crystal; space group; functional; electron density-of-states effective mass [m_e]; effective density of states in the conduction band at 300 K [cm⁻³]; energy separation between the two lowest conduction bands [eV]; effective mass of a hole (m*h) [m_e]; hole DOS mass mdh [m_e]; valence-band effective DOS at 300 K [cm⁻³]
Bi₂Rh₂VY; Pmn2₁; r2SCAN; 3.5; 1.7e+20; 0.00; 1.0; 1.5; 4.8e+19